Simulation summary

[DFT (r2SCAN)] Sr2Ag5In4 [No. 69]: electronic density of states at the Fermi level N(EF) = 0.38 per eV per atom
[hybrid DFT (HSE06)] beta-Cs2I4O11: calculated band gap = 4.33 eV
[r2SCAN+rVV10] Tl2PbZrS4 [No. 15]: electron density-of-states effective mass = 0.35 m_0, NC (300 K) = 5.2e+18 per cm³, ΔE to next CB = 0.49 eV, hole effective mass mh* = 0.39 m_0, hole DOS effective mass = 0.41 m_0, Nv at 300 K = 6.7e+18 per cm³
[r2SCAN+rVV10, with independent particles] La3ScO [No. 221]: film k at 193 nm = 1.20, thin-film refractive index (n) at λ = 193 nm = 1.16
[r2SCAN+D4] HfTeSe [No. 156], (10-13) facet: E_surf = 0.41 J/m²
[DFT (r2SCAN)] Zr2NbAl [No. 63]: elastic stiffness constant C44 = 28.8 GPa, elastic stiffness constant C55 = 55.3 GPa, elastic stiffness constant C66 = 33.8 GPa
[DFT (r2SCAN)] MgV3Ru4 [No. 123]: L* value = 85, a* (CIELAB colour) = -2, colour coordinate b* = 1, chroma (C*ab) = 2
[SevenNet-0 (machine-learned potential)] UCuAs2 [No. 129]: E_form = -0.52 eV atom⁻¹
[DFT (r2SCAN)] Ti5Ga2As [No. 38] (remark: metallic, and in good metals electrons carry most of the heat): bulk-to-shear modulus ratio = 1.57, P-wave velocity VP = 6.52 km s⁻¹, sound velocity vT (shear mode) = 3.83 km s⁻¹, average sound velocity = 4.24 km s⁻¹, θ_Debye = 500 K, κph,min = 1.2 W m-1 K-1
[DFT (r2SCAN)] Fe3Ir8 [No. 12]: largest atomic magnetic moment = 3.17 μ_B, spontaneous magnetization = 0.25 T, Fermi-level spin polarization magnitude = 10 %, energy of the lowest non-ferromagnetic order relative to the ferromagnetic state = -32 meV per magnetic atom
[DFT (r2SCAN)] Mg3Ag13 [P4mm]: L* value = 97, a* (CIELAB colour) = -8, colour coordinate b* = 22, chroma (C*ab) = 23
[DFT (r2SCAN)] TmNiSn [No. 62] (remark: metallic, and in good metals electrons carry most of the heat): bulk-to-shear modulus ratio = 2.18, P-wave velocity VP = 4.11 km s⁻¹, sound velocity vT (shear mode) = 2.19 km s⁻¹, average sound velocity = 2.45 km s⁻¹, θ_Debye = 271 K, κph,min = 0.65 W m-1 K-1
[DFT (PBEsol)] Li2FeAlO4 [No. 31], S incorporated on the O sublattice (site 2 of 3), 1 out of 16: length of lattice vector a = 6.204 angstrom, length of lattice vector b = 5.556 angstrom, lattice parameter c = 5.039 angstrom, average distance from the dopant site to its 4 nearest neighbors = 2.243 angstrom, volumetric strain based on volume per atom = 3.659 %
[r2SCAN+rVV10] Na2PuCdSb2 [Pmc21]: calculated band gap = 0.00 eV
[DFT (r2SCAN)] Ca2Mg12In7 [No. 147]: plasma frequency = 4.24 eV, rms Fermi velocity ⟨v_F²⟩^(1/2) = 6.93 ×10⁵ m/s, ρλ = 21.5 ×10⁻¹⁶ Ω m², ωp,min = 3.01 eV, maximum plasma energy ħω_p = 5.99 eV, best-axis ρλ = 12.7 ×10⁻¹⁶ Ω m²
[r2SCAN+rVV10] K2GeTeS2 [C2/m]: convex hull distance ΔE_hull = 14 meV per atom, crystal binding energy relative to isolated atoms = 3.41 eV atom⁻¹, crystallographic density Dx = 3.10 g/cm^3, SOC-corrected formation energy = -0.979 eV atom⁻¹